{"formula": "Al7Au3Dy", "sg": "R-3c", "xc": "r2SCAN", "remark": "4f levels left out", "energy above hull [meV/atom]": 0.0, "states at Fermi level [per eV per atom]": 0.18, "unenhanced Sommerfeld coefficient [mJ/(mol K²)]": 4.6, "density [g/cm³]": 7.99, "formation energy with spin-orbit coupling [eV/atom]": -0.567}
{"formula": "BaCaMg2Sn2", "sg": "P-3m1", "xc": "r2SCAN", "energy above hull [meV/atom]": 36, "cohesive energy [eV/atom]": 2.98, "states at Fermi level [per eV per atom]": 0.13, "unenhanced Sommerfeld coefficient [mJ/(mol K²)]": 1.86, "density [g/cm³]": 4.24, "formation energy with spin-orbit coupling [eV/atom]": -0.640}
{"formula": "Y11Ni4Ge6", "sg": "C2/m", "xc": "r2SCAN", "energy above hull [meV/atom]": 2, "cohesive energy [eV/atom]": 4.96, "states at Fermi level [per eV per atom]": 0.58, "unenhanced Sommerfeld coefficient [mJ/(mol K²)]": 28.8, "density [g/cm³]": 5.77}
{"formula": "CrRuP", "sg": "P-62m", "xc": "r2SCAN", "energy above hull [meV/atom]": 50, "cohesive energy [eV/atom]": 4.97, "states at Fermi level [per eV per atom]": 0.39, "unenhanced Sommerfeld coefficient [mJ/(mol K²)]": 2.73, "density [g/cm³]": 7.69}
{"formula": "Pa2F9", "sg": "I-43m", "xc": "r2SCAN", "energy above hull [meV/atom]": 0.0, "cohesive energy [eV/atom]": 6.01, "states at Fermi level [per eV per atom]": 0.65, "unenhanced Sommerfeld coefficient [mJ/(mol K²)]": 16.9, "density [g/cm³]": 6.81, "formation energy with spin-orbit coupling [eV/atom]": -4.143, "measured": "density = 6.83 g/cm³ (bcc)"}
{"formula": "PtNiCa2O6", "sg": "P21/c", "xc": "r²SCAN+U", "energy above hull [meV/atom]": 59, "states at Fermi level [per eV per atom]": 0.42, "unenhanced Sommerfeld coefficient [mJ/(mol K²)]": 9.9, "density [g/cm³]": 6.30, "formation energy with spin-orbit coupling [eV/atom]": -1.847}
{"formula": "NiYSiN", "sg": "P4/nmm", "xc": "r2SCAN", "energy above hull [meV/atom]": 21, "cohesive energy [eV/atom]": 5.80, "states at Fermi level [per eV per atom]": 0.40, "unenhanced Sommerfeld coefficient [mJ/(mol K²)]": 3.72, "density [g/cm³]": 5.82}
{"formula": "Y3RhIr2In2Sn", "sg": "Amm2", "xc": "r2SCAN", "energy above hull [meV/atom]": 3, "cohesive energy [eV/atom]": 5.31, "states at Fermi level [per eV per atom]": 0.64, "unenhanced Sommerfeld coefficient [mJ/(mol K²)]": 13.68, "density [g/cm³]": 9.64, "formation energy with spin-orbit coupling [eV/atom]": -0.849}
{"formula": "Rh6La4O19", "sg": "I23", "xc": "r2SCAN", "energy above hull [meV/atom]": 10, "cohesive energy [eV/atom]": 5.44, "states at Fermi level [per eV per atom]": 0.28, "unenhanced Sommerfeld coefficient [mJ/(mol K²)]": 19.4, "density [g/cm³]": 6.80}
{"formula": "Nb8C3N2", "sg": "C2/m", "xc": "r2SCAN", "energy above hull [meV/atom]": 52, "cohesive energy [eV/atom]": 7.25, "states at Fermi level [per eV per atom]": 0.33, "unenhanced Sommerfeld coefficient [mJ/(mol K²)]": 10.3, "density [g/cm³]": 7.92}
{"formula": "manganese aluminum boride (Mn2AlB2)", "sg": "P4/mbm", "xc": "r2SCAN", "energy above hull [meV/atom]": 39, "cohesive energy [eV/atom]": 4.85, "states at Fermi level [per eV per atom]": 0.15, "unenhanced Sommerfeld coefficient [mJ/(mol K²)]": 1.80, "density [g/cm³]": 6.00}
{"formula": "SrCaAu2P2", "sg": "P-3m1", "xc": "r2SCAN", "energy above hull [meV/atom]": 0.0, "cohesive energy [eV/atom]": 3.95, "states at Fermi level [per eV per atom]": 0.05, "unenhanced Sommerfeld coefficient [mJ/(mol K²)]": 0.66, "density [g/cm³]": 7.37, "formation energy with spin-orbit coupling [eV/atom]": -1.045}
{"formula": "ScTiP2", "sg": "R-3m", "xc": "r2SCAN", "energy above hull [meV/atom]": 52, "cohesive energy [eV/atom]": 5.32, "states at Fermi level [per eV per atom]": 0.54, "unenhanced Sommerfeld coefficient [mJ/(mol K²)]": 5.08, "density [g/cm³]": 3.79}
{"formula": "BiCu2Y5", "sg": "I4/mcm", "xc": "r2SCAN", "energy above hull [meV/atom]": 2, "cohesive energy [eV/atom]": 4.25, "states at Fermi level [per eV per atom]": 0.95, "unenhanced Sommerfeld coefficient [mJ/(mol K²)]": 17.92, "density [g/cm³]": 6.26, "formation energy with spin-orbit coupling [eV/atom]": -0.400}
{"formula": "Zr6MnAu", "sg": "I4/mmm", "xc": "r2SCAN", "energy above hull [meV/atom]": 114, "cohesive energy [eV/atom]": 5.20, "states at Fermi level [per eV per atom]": 0.94, "unenhanced Sommerfeld coefficient [mJ/(mol K²)]": 17.68, "density [g/cm³]": 7.81, "formation energy with spin-orbit coupling [eV/atom]": -0.117}
{"formula": "Sc7Mg5", "sg": "Cm", "xc": "r2SCAN", "energy above hull [meV/atom]": 37, "cohesive energy [eV/atom]": 3.06, "states at Fermi level [per eV per atom]": 0.75, "unenhanced Sommerfeld coefficient [mJ/(mol K²)]": 21.2, "density [g/cm³]": 2.51}
{"formula": "Mn5Pd6Ga", "sg": "Immm", "xc": "r2SCAN", "energy above hull [meV/atom]": 19, "cohesive energy [eV/atom]": 4.18, "states at Fermi level [per eV per atom]": 0.36, "unenhanced Sommerfeld coefficient [mJ/(mol K²)]": 10.2, "density [g/cm³]": 9.25}
{"formula": "AgSe2", "sg": "Pnnm", "xc": "r2SCAN", "energy above hull [meV/atom]": 0.0, "cohesive energy [eV/atom]": 2.73, "states at Fermi level [per eV per atom]": 0.44, "unenhanced Sommerfeld coefficient [mJ/(mol K²)]": 3.15, "density [g/cm³]": 6.26}
{"formula": "Ti4Mn2N", "sg": "Fd-3m", "xc": "r2SCAN", "energy above hull [meV/atom]": 34, "cohesive energy [eV/atom]": 4.94, "states at Fermi level [per eV per atom]": 0.63, "unenhanced Sommerfeld coefficient [mJ/(mol K²)]": 10.50, "density [g/cm³]": 5.52}
{"formula": "Mg2MnNi2", "sg": "Immm", "xc": "r2SCAN", "energy above hull [meV/atom]": 87, "cohesive energy [eV/atom]": 3.29, "states at Fermi level [per eV per atom]": 0.44, "unenhanced Sommerfeld coefficient [mJ/(mol K²)]": 5.20, "density [g/cm³]": 4.84}
{"formula": "CaNb4O6", "sg": "P4/mmm", "xc": "r2SCAN", "energy above hull [meV/atom]": 94, "cohesive energy [eV/atom]": 6.65, "states at Fermi level [per eV per atom]": 0.20, "unenhanced Sommerfeld coefficient [mJ/(mol K²)]": 5.3, "density [g/cm³]": 6.07}
{"formula": "CuAg4Cl8", "sg": "C2/m", "xc": "r²SCAN+rVV10", "energy above hull [meV/atom]": 48, "cohesive energy [eV/atom]": 2.73, "states at Fermi level [per eV per atom]": 0.45, "unenhanced Sommerfeld coefficient [mJ/(mol K²)]": 13.9, "density [g/cm³]": 4.41}
{"formula": "Co3Mn", "sg": "P-6m2", "xc": "r2SCAN", "energy above hull [meV/atom]": 199, "cohesive energy [eV/atom]": 4.22, "states at Fermi level [per eV per atom]": 0.82, "unenhanced Sommerfeld coefficient [mJ/(mol K²)]": 7.68, "density [g/cm³]": 8.34}
{"formula": "Cu20Cs3Te13", "sg": "Fm-3", "xc": "r2SCAN", "energy above hull [meV/atom]": 13, "cohesive energy [eV/atom]": 3.29, "states at Fermi level [per eV per atom]": 0.23, "unenhanced Sommerfeld coefficient [mJ/(mol K²)]": 19.8, "density [g/cm³]": 6.78, "formation energy with spin-orbit coupling [eV/atom]": -0.248}
{"formula": "HfULiS4", "sg": "Imma", "xc": "r2SCAN", "energy above hull [meV/atom]": 43, "cohesive energy [eV/atom]": 5.39, "states at Fermi level [per eV per atom]": 0.20, "unenhanced Sommerfeld coefficient [mJ/(mol K²)]": 3.36, "density [g/cm³]": 5.56, "formation energy with spin-orbit coupling [eV/atom]": -1.773}
{"formula": "Ga2AuCu", "sg": "Imm2", "xc": "r2SCAN", "energy above hull [meV/atom]": 111, "cohesive energy [eV/atom]": 3.32, "states at Fermi level [per eV per atom]": 0.26, "unenhanced Sommerfeld coefficient [mJ/(mol K²)]": 2.40, "density [g/cm³]": 10.35, "formation energy with spin-orbit coupling [eV/atom]": -0.083}
{"formula": "Zn15Ag4Pd", "sg": "P4/mmm", "xc": "r2SCAN", "energy above hull [meV/atom]": 44, "cohesive energy [eV/atom]": 1.95, "states at Fermi level [per eV per atom]": 0.21, "unenhanced Sommerfeld coefficient [mJ/(mol K²)]": 10.0, "density [g/cm³]": 8.66}
{"formula": "In2Y5As", "sg": "I4/mcm", "xc": "r2SCAN", "energy above hull [meV/atom]": 156, "cohesive energy [eV/atom]": 4.20, "states at Fermi level [per eV per atom]": 0.62, "unenhanced Sommerfeld coefficient [mJ/(mol K²)]": 11.76, "density [g/cm³]": 5.72}
{"formula": "Ca3RhSn3", "sg": "C2/m", "xc": "r2SCAN", "energy above hull [meV/atom]": 2, "cohesive energy [eV/atom]": 3.82, "states at Fermi level [per eV per atom]": 0.45, "unenhanced Sommerfeld coefficient [mJ/(mol K²)]": 7.42, "density [g/cm³]": 5.13, "formation energy with spin-orbit coupling [eV/atom]": -0.749}
{"formula": "Nb2TaHfC4", "sg": "P2/m", "xc": "r2SCAN", "energy above hull [meV/atom]": 10, "cohesive energy [eV/atom]": 7.98, "states at Fermi level [per eV per atom]": 0.33, "unenhanced Sommerfeld coefficient [mJ/(mol K²)]": 6.16, "density [g/cm³]": 10.73, "formation energy with spin-orbit coupling [eV/atom]": -0.775}
{"formula": "InAg2PtSc4", "sg": "R-3m", "xc": "r2SCAN", "energy above hull [meV/atom]": 8, "cohesive energy [eV/atom]": 4.38, "states at Fermi level [per eV per atom]": 0.73, "unenhanced Sommerfeld coefficient [mJ/(mol K²)]": 13.76, "density [g/cm³]": 7.36, "formation energy with spin-orbit coupling [eV/atom]": -0.637}
{"formula": "GaCa4Sb", "sg": "P4/mmm", "xc": "r2SCAN", "energy above hull [meV/atom]": 22, "cohesive energy [eV/atom]": 3.01, "states at Fermi level [per eV per atom]": 0.13, "unenhanced Sommerfeld coefficient [mJ/(mol K²)]": 1.86, "density [g/cm³]": 2.89, "formation energy with spin-orbit coupling [eV/atom]": -0.724}